Task: estimate the DFT-PBEsol result for LiPd4In (F-43m).
Answer: unit cell volume 396.8 Å³, number of formula units Z 4 and volume per atom 16.53 Å³

Q: What does DFT-r2SCAN give for BeV2O6 (I-42d)?
A: The conventional cell volume (Z = 4) is 652.0 Å³ and the volume per atom is 18.11 Å³.

Task: estimate the PET-OMat-S (machine-learned potential) result for Ca2ZrVO6 (P4/mmm).
Answer: conventional cell volume (10 atoms) 129.3 Å³ and volume per atom 12.93 Å³

Task: estimate the DFT-r2SCAN result for Li15Sn2Si (P6/mmm).
Answer: volume of the unit cell 304.0 Å³ and number of formula units Z 1